Simulation summary

Within r2SCAN+rVV10, Bi₆Hf₉Te₁₆ (No. 2) is found to have a unit-cell volume of 992.0 Å³ and a number of formula units Z of 1.
rock-salt ZrN (Fm-3m) was studied in MS2, where its unit cell volume equals 95.21 Å³ and its number of atoms in the cell equals 8.
Ru₅Ni₃Ge₄ (No. 25) was studied in DFT (PBEsol), where its cell volume V equals 156.6 Å³ and its number of atoms in the cell equals 12.
MgCdSe₂ (No. 156) was studied in DFT (PBE), where its unit cell volume (4 atoms) equals 112.9 Å³.
BaTm2CuO5 (Pnma) was studied in revPBE, where its cell volume (36 atoms) equals 499.3 Å³.
NdPt₅ (No. 191) was studied in DFT (PBEsol), where its volume of the conventional unit cell equals 107.8 Å³ and its number of formula units Z equals 1.
Within r2SCAN meta-GGA, LaCuAlSi₂ (No. 107) is found to have a unit cell volume of 184.1 Å³ and a number of atoms in the cell of 10.
Within MACE-MPA-0 (machine-learned potential), In2GaAlAs4 (P3m1) is found to have a unit-cell volume of 212.5 Å³ and a number of formula units Z of 1.
Bi₂SeS₂ (No. 166) was studied in r2SCAN+D4, where its cell volume (hexagonal axes, 15 atoms) equals 411.0 Å³.
HgZnS2 (P3m1) was studied in DFT (PBEsol), where its cell volume equals 88.91 Å³, its number of formula units Z equals 1 and its volume per atom equals 22.23 Å³.
Within r2SCAN+rVV10, C8H10Li4O13 (C2221) is found to have a unit cell volume of 1252 Å³, a number of atoms in the cell of 140 and a volume per atom of 8.940 Å³.
Within PET-OMat-S (machine-learned potential), MnAuNiIn (No. 216) is found to have a conventional cell volume of 256.9 Å³ and a number of formula units Z of 4.